Formula & Space group & Method & Barrier to sliding, at the harder gap if there are two [meV/Å²] \\
\hline
hexagonal SiTe & P6₃mc, No. 186 & optB86b-vdW & 59.86 \\